Calculations on Au1 Ni8 Rh1 V2 [No. 115] with MACE-MPA-0 (machine-learned potential) yield a volume of 12.2 Å³/atom.

With r²SCAN+rVV10 with HSE06 band edges, we obtain for I41/amd YSi2(101) on Pnma Tl2BeF4(001) (remark: this method failed a lab check: a barrier's change between two metals on one substrate) an electron barrier of 1.22 eV and a hole barrier of 3.84 eV.

With HSE06, we obtain for Cs2 F6 N1 Na1 [No. 225] a volume of 16.0 Å³/atom.

Calculations on Na2NpO3 [C2/m] with r²SCAN+U yield a magnetic moment of 0.50 μB/atom.

With r²SCAN+U, we obtain for Ni2 O6 Sb1 Tm1 [No. 146] an electron density of states mass of 0.33 m_e, an effective density of conduction states at 300 K of 4.8e+18 per cm³, a distance to the next conduction band of its spin of 0.74 eV, a distance to the conduction bottom of the other spin of 0.02 eV, a hole mass of 6.8 m_e and a hole density of states mass of 14 m_e.

With r²SCAN+rVV10, we obtain for amorphous La54Hf46 oxynitride with 33% N (remark: a learned potential made the glass; this method failed its lab check; its conductivities tend to be low) a Allen-Feldman thermal conductivity (600 K) of 0.813 W/(m K).

With r²SCAN+rVV10 with HSE06 band edges, we obtain for interstitial H in Ge1 I2 La2 [No. 166] (growth conditions most conducive to defect formation) (remark: further charges may be stable) a formation energy with Fermi level in mid gap of 0.38 eV.

Calculations on Al1 Co1 Cr4 S8 [No. 216] with r2SCAN yield a shear modulus of 43.6 GPa, a Young's modulus of 114 GPa, a Poisson ratio of 0.30, a density of 3.72 g/cm³, a hydrostatic bulk modulus of 96.6 GPa and a universal anisotropy index of 0.19.

Calculations on Br substituting for Te in Hf6NiTe2 [P31m] (1 in 6) with HSE06 yield a substitution energy of 2.16 eV.

Calculations on Al3 Ca2 Ir2 [No. 12] with PBEsol yield a formation energy of -0.67 eV/atom.

Calculations on ScTiAg4 [P4/mmm] with PET-OMat-S (machine-learned potential) yield a bulk modulus of 98 GPa.

With r2SCAN, we obtain for B2 C1 Lu1 Ni2 [No. 139] a mean Bader basin volume (Lu) of 12.6 Å³, a mean Bader basin volume (Ni) of 11.6 Å³, a mean Bader basin volume (B) of 6.4 Å³ and a mean Bader basin volume (C) of 13.7 Å³.

With r²SCAN+U, we obtain for Bi1 Cr1 O6 Ta1 [No. 35] an elastic constant (C11) of 414 GPa, an elastic constant (C12) of 18.1 GPa, an elastic constant (C13) of 148 GPa, an elastic constant (C22) of 385 GPa, an elastic constant (C23) of 113 GPa and an elastic constant (C33) of 395 GPa.

With r2SCAN, we obtain for BaIrN [P42/mmc] a unscreened plasma energy of free electrons of 5.21 eV, a least unscreened plasma energy over polarisations of 2.10 eV, a lowest plasmon of 11.41 eV, a plasmonic quality −ε1/ε2 at 633 nm of 0.34 and a sunlight absorbed by an opaque piece of 46 %.

Calculations on Mg4 Mn6 O15 Tl1 [No. 155] with r²SCAN+U yield an electrons per atom (filled shells, O 2p) of 5.1 and a band centre from the valence band top (filled shells, O 2p) of -3.50 eV.

With r2SCAN, we obtain for Au1 Ba2 Ge4 Pd3 [No. 115] an elastic constant (C11) of 129 GPa, an elastic constant (C12) of 46.5 GPa, an elastic constant (C13) of 64.9 GPa, an elastic constant (C33) of 102 GPa, an elastic constant (C44) of 38.0 GPa and an elastic constant (C66) of 15.4 GPa.

Calculations on Be vacancy in BeGeAs2 [I-42d] (in the growth that favours it most) with r²SCAN with HSE06 band edges (remark: further charges may be stable) yield a formation energy with Fermi level at valence band top (charge +2) of 2.53 eV, a formation energy with Fermi level at valence band top (charge -1) of 2.26 eV and a formation energy with Fermi level at valence band top (charge -2) of 2.85 eV.

Calculations on F6 Li1 Mo1 Sr1 [No. 149] with r²SCAN+U yield a gap slope with pressure of 37.0 meV/GPa, a calculated gap slope with log volume of -2.14 eV, a calculated least direct gap slope with log volume of -2.33 eV, a log moment slope with log volume of 0.02 and a hydrostatic bulk modulus of 57.7 GPa.

With r²SCAN+SOC, we obtain for Ag1 Na2 Np1 O6 [No. 12] a valence spin splitting of 0.00 meV, a valence spin splitting coefficient α of 0.00 eV Å, a conduction spin splitting of 0.00 meV and a conduction spin splitting coefficient α of 0.00 eV Å.

Calculations on Mo1 Nb2 Te6 [No. 12] with r²SCAN+rVV10 yield a sunlight absorbed by an opaque piece of 60 %, a daylight through a 10 nm film of 30 %, a width of hyperbolic range of 0.00 eV and a mean interband ε2 from 800 to 2500 nm of 12.

With r2SCAN, we obtain for LiBa2AlSi2 [Ibam] a resistivity times mean free path along worst axis of 411 ×10⁻¹⁶ Ω m².

Calculations on a statistically disordered mixed crystal of Ba0.233Sr0.767S3 [No. 113] with r²SCAN+rVV10 yield a volume of 22.7 Å³/atom.

With r²SCAN+rVV10, we obtain for R-3c Ga2O3(01-12) on I-42d CuBS2(101) a work of separation of 0.94 J/m², a shortest distance across of 1.36 Å and an interface dipole of -0.47 eV.

With r²SCAN+rVV10 with HSE06 band edges, we obtain for a HfGeO4(001) (I4_1/a)/LiCl(100) (Fm-3m) stack a valence offset (film less substrate) of -0.352 eV and a conduction offset (film less substrate) of -2.00 eV.

With PBEsol, we obtain for Mg1 O8 P4 [No. 2] a formation energy of -1.51 eV/atom.

Calculations on the antiperovskite Mn3CuN(110) surface [No. 221] (terminated by a half-occupied layer of Mn, with MnCuN beneath) with r2SCAN yield an outer atoms move out from slab middle (Mn) of -0.36 Å.

Calculations on Ti3VN4 [Pm-3m] with r2SCAN yield an absorption of a small sphere in water (400 to 700 nm) of 35 μm²/μm³ and an absorption of a small sphere in water (700 to 1350 nm) of 4.4 μm²/μm³.

With r2SCAN, we obtain for ZnGa2Se2S2 [P1] a strongest Raman line of 178 cm-1, a strongest Raman line percent of area of 43, a strongest Raman line efficiency of 1300 ×10⁻⁹ per cm per sr, a total Raman efficiency of 3000 ×10⁻⁹ per cm per sr and a mean electronic permittivity of 6.11.

With PBEsol, we obtain for F6 Mo1 V1 [No. 148] a lowest optical phonon at the zone centre (negative if imaginary) of 106.5 cm⁻¹.

Calculations on the C1 La2 Si3 Y3(10-12) surface [No. 193] with r2SCAN yield a work function of 3.01 eV.

Calculations on a-Sn0.41Al0.26In0.18Zn0.15O1.63 with r²SCAN+rVV10 (remark: a learned potential made the glass) yield a mean Born charge (Al) of 2.89 e, a mean Born charge (In) of 3.24 e, a mean Born charge (O) of -2.03 e, a mean Born charge (Sn) of 4.00 e and a mean Born charge (Zn) of 2.16 e.

Calculations on B2 Cr1 Mo1 [No. 38] with PBEsol yield a volume of 9.2 Å³/atom.